compound  functional  result
cubic LaSn3(110)/orthorhombic MgB7(010)  r2SCAN+rVV10  shortest interatomic distance across the interface 2.34 Å; interface dipole barrier 0.71 eV
cubic ScAs(100)/cubic BaSnO3(100)  r2SCAN+rVV10  shortest interatomic distance across the interface 2.27 Å; interface dipole barrier 0.506 eV
tetragonal TaP(101)/cubic La2O3(110)  r2SCAN+rVV10  shortest interatomic distance across the interface 1.91 Å; interface dipole barrier 2.43 eV
tetragonal TiSb2(101)/orthorhombic MgGeN2(010)  r2SCAN+rVV10  shortest interatomic distance across the interface 1.86 Å; interface dipole barrier 0.228 eV
tetragonal MoO2(001)/rhombohedral Sb2TeSe2(0001)  r2SCAN+rVV10  shortest interatomic distance across the interface 2.86 Å
cubic CaO(100)/rhombohedral LaAlO3(01-12)  r2SCAN+rVV10  shortest interatomic distance across the interface 2.29 Å
fcc Rh(110)/rhombohedral NaInS2(10-14)  r2SCAN+rVV10  shortest interatomic distance across the interface 2.31 Å; interface dipole barrier 0.76 eV
cubic NiAl(110)/monoclinic NdNbO4(010)  r2SCAN+rVV10  shortest interatomic distance across the interface 1.91 Å; interface dipole barrier 1.53 eV